HfGa2F8 in C2/m by hybrid DFT (HSE06) -> volume of the conventional unit cell (22 atoms) 316.6 Å³, volume per atom 14.39 Å³
wurtzite SiGe in P6_3mc, no. 186 by GFN1-xTB (tight binding) -> volume of the unit cell 92.64 Å³, number of formula units Z 2, volume per atom 23.16 Å³
RbLiMgTe2 in I-4m2, no. 119 by optPBE-vdW -> unit cell volume (10 atoms) 325.6 Å³
ordered Hf0.75Zr0.25N in P4/mmm, no. 123 by PET-OMAD-S (machine-learned potential) -> unit-cell volume 91.78 Å³, number of atoms in the cell 8, volume per atom 11.47 Å³
MgSiO3 in R32 by DFT-PBE -> unit cell volume (hexagonal axes) 267.2 Å³, number of atoms in the cell 30
Na2CuF4 in P2_1/c, no. 14 by DFT-PBE -> unit cell volume 182.1 Å³, number of atoms in the cell 14, volume per atom 13.01 Å³
rock-salt PbTe in Fm-3m by rVV10 -> cell volume V 288.6 Å³, number of atoms in the cell 8
Cs5NaH4F2 in Cmmm by DFT (r2SCAN) -> conventional cell volume 681.9 Å³, number of formula units Z 2
PbHg4SeTe4 in Imm2, no. 44 by optB88-vdW -> unit cell volume (20 atoms) 724.9 Å³
InAl3AsBi3 in Amm2, no. 38 by PET-MAD-S 1.6 (machine-learned potential) -> volume of the unit cell (Z = 2) 500.0 Å³
Hf4AlPb in I422, no. 97 by DFT-PBEsol -> unit cell volume (12 atoms) 253.0 Å³, volume per atom 21.08 Å³
Te2Se in P6_3mc, no. 186 by r2SCAN+rVV10 -> volume of the unit cell (Z = 2) 183.4 Å³
Si4C3Ge in P3m1, no. 156 by rev-vdW-DF2 -> volume of the conventional unit cell 107.4 Å³, number of formula units Z 1
Ba3GeS5 in Pnma, no. 62 by HSE06+D3 -> unit cell volume 948.2 Å³, number of atoms in the cell 36
CsK2O in P-1, no. 2 by r2SCAN+rVV10 -> cell volume V 345.3 Å³, number of atoms in the cell 8
CrFeB8 in P2_1/c, no. 14 by DFT (r2SCAN) -> volume of the unit cell 145.8 Å³, number of atoms in the cell 20, volume per atom 7.290 Å³